Simulation summary

Formula & Space group & Case & Functional & E$_{vac}$ − E$_{VBM}$ [eV] \\
\hline
post-perovskite GeMgO$_3$ & - & (0 1 1) face, outermost layer O, subsurface O and O, from the bulk band edges & DFT-r2SCAN & 8.7 \\
Cu2V2O7 & Fdd2 & (010) surface, ending in O over CuO, from the bulk band edges & DFT-HSE06 & 8.0 \\
Ni5O8 & C2/m & (100) surface, ending in Ni over 4 O, from the bulk band edges & DFT-HSE06 & 6.7 \\
Cd$_2$Mg$_2$SeTe$_3$ & C2 & (1 1 -1) face, outermost layer CdTe, subsurface Te, from the bulk band edges & r²SCAN+rVV10 & 6.1 \\